{"formula": "CuGaI4", "sg": "I-4", "xc": "r²SCAN+rVV10", "bulk over shear modulus": 1.52, "longitudinal sound speed [km/s]": 2.33, "transverse sound speed [km/s]": 1.38, "mean sound speed [km/s]": 1.53, "Debye temperature [K]": 139, "minimum lattice thermal conductivity [W/(m K)]": 0.26}
{"formula": "TaCs3S2Se2", "sg": "Fmm2", "xc": "hybrid DFT (HSE06)", "lowest optical phonon at the zone centre (negative if imaginary) [cm⁻¹]": 32.82}
{"formula": "Tm2Pt", "sg": "Pnma", "case": "(100) surface, ending in Tm over Tm", "xc": "DFT (r2SCAN)", "work function [eV]": 2.8}
{"formula": "TiCaF5", "sg": "C2/c", "case": "neutral V_F defect, at (0.23, 0.02, 0.62), Wyckoff 8f, μ_F at the F-rich limit", "xc": "r²SCAN+U", "change of net moment [μB]": 1}